Calculated properties

[GGA-PBEsol] SrPdSi2Ge (space group No. 5): cell volume V = 188.1 Å³, number of atoms in the cell = 10
[r²SCAN] BeB16N16 (space group No. 156): volume of the conventional unit cell = 195.7 Å³, number of formula units Z = 1
[GGA-PBEsol] BeAg2SnTe3Se (space group P1): cell volume V (Z = 1) = 222.9 Å³
[optB86b-vdW] Li2HfO3 (space group No. 65): volume of the unit cell = 126.8 Å³, number of formula units Z = 2
[optB88-vdW] CsCl-type ScAg: volume of the conventional unit cell = 39.80 Å³, number of atoms in the cell = 2
[GGA-PBEsol] alpha-quartz SiO2 (space group No. 152): volume of the conventional unit cell = 115.7 Å³, number of atoms in the cell = 9, volume per atom = 12.85 Å³
[GGA-PBEsol] Al5P2Sb3 (space group No. 44): unit cell volume = 505.7 Å³, number of formula units Z = 2
[HSE] PbHfO3 (space group No. 12): unit cell volume = 306.2 Å³, number of atoms in the cell = 20, volume per atom = 15.31 Å³
[r²SCAN] LiAuCl2 (space group No. 166): volume of the unit cell (hexagonal axes) = 232.5 Å³, number of formula units Z = 3
[r²SCAN] Ba2LiAgP2 (space group No. 12): unit cell volume = 621.5 Å³, number of formula units Z = 4
[GGA-PBEsol] Sc3Sn3Si2 (space group No. 189): volume of the unit cell (Z = 1) = 163.9 Å³, volume per atom = 20.49 Å³
[PET-OMAD-S (machine-learned potential)] hcp Hf (space group No. 194): cell volume V = 43.43 Å³, number of atoms in the cell = 2
[r²SCAN+rVV10] LiCrSnSe4 (space group No. 10): volume of the unit cell = 156.0 Å³, number of formula units Z = 1
[r²SCAN] Hf3Ni2Cu (space group No. 123): volume of the conventional unit cell (Z = 1) = 96.39 Å³, volume per atom = 16.07 Å³
[optB86b-vdW] SnO (space group No. 31): conventional cell volume (4 atoms) = 74.57 Å³
[GGA-PBE] SrBaPbF6 (space group No. 156): unit cell volume = 168.6 Å³, number of atoms in the cell = 9